{"formula": "HfFeIrIn", "sg": "F-43m", "case": "biaxially strained by -1.2% in the (110) plane", "xc": "r2SCAN", "lowest optical phonon at the zone centre (negative if imaginary) [cm⁻¹]": 161.5}
{"formula": "Pd3Pt4In", "sg": "I4/mmm", "xc": "r2SCAN", "permittivity at 633 nm (ε1)": -17, "permittivity at 633 nm (ε2)": 23}
{"formula": "Y3Mg2VS8", "sg": "R-3m", "xc": "HSE06", "calculated band gap [eV]": 2.2}
{"formula": "TaRhAl5", "sg": "P4/mmm", "xc": "PBEsol+DMFT", "calculated band gap [eV]": 0.0}